DFT results

Calculations on Ca3Ir6P5 [Pmmn] with DFT-r2SCAN yield a ⟨V_Bader⟩(Ca) of 12.1 Å3, a ⟨V_Bader⟩(Ir) of 19.3 Å3 and a ⟨V_Bader⟩(P) of 15.7 Å3.
Calculations on Pt4Sn3Y2Zn [P-4m2] with DFT-r2SCAN yield a ⟨V_Bader⟩(Y) of 16.8 Å3, a ⟨V_Bader⟩(Pt) of 25.3 Å3, a ⟨V_Bader⟩(Zn) of 14.1 Å3 and a ⟨V_Bader⟩(Sn) of 19.6 Å3.
Calculations on AcAg2Cs3F9 [P-3m1] with DFT-r2SCAN yield a ⟨V_Bader⟩(Cs) of 34.8 Å3, a ⟨V_Bader⟩(Ag) of 16.5 Å3, a ⟨V_Bader⟩(Ac) of 22.0 Å3 and a ⟨V_Bader⟩(F) of 16.3 Å3.
With DFT-r2SCAN, we obtain for Ba6Fe25S27 [P-4m2] a ⟨V_Bader⟩(Ba) of 25.9 Å3, a ⟨V_Bader⟩(Fe) of 12.1 Å3 and a ⟨V_Bader⟩(S) of 24.5 Å3.